Computed values

Cl6GePb2 in No. 14
functional: r2SCAN+rVV10
unit cell volume (18 atoms): 467.6 Å³
volume per atom: 25.98 Å³

Ag3Au3HfZn3Zr2 in No. 44
functional: r2SCAN
unit cell volume (24 atoms): 420.7 Å³

zinc-blende GaN
functional: PBEsol
unit cell volume: 90.93 Å³
number of atoms in the cell: 8

AlGaSb2 in No. 160
functional: LDA
unit cell volume (hexagonal axes): 337.1 Å³
number of formula units Z: 3
volume per atom: 28.09 Å³

SrBeSi in P63/mmc
functional: PBE
unit cell volume (6 atoms): 129.2 Å³

Pt2Pb3Se3Te2 in R-3m
functional: PET-OMat-S (machine-learned potential)
unit cell volume (hexagonal axes, Z = 3): 782.9 Å³

rutile IrO2
functional: r2SCAN+D3(BJ)-ATM
unit cell volume (6 atoms): 63.43 Å³

SnPbGe2P2As2 in Cm
functional: PBE
unit cell volume: 734.6 Å³
number of atoms in the cell: 32

Al4BaGa4Sr in No. 12
functional: PBE
unit cell volume: 447.8 Å³
number of formula units Z: 2

As3Ca2In3 in No. 99
functional: PET-OMat-S (machine-learned potential)
unit cell volume (8 atoms): 200.0 Å³

MgPd7Si2 in I4/mmm
functional: r2SCAN
unit cell volume: 305.0 Å³
number of formula units Z: 2
volume per atom: 15.25 Å³

C15 LaOs2
functional: r2SCAN+rVV10
unit cell volume: 455.8 Å³
number of formula units Z: 8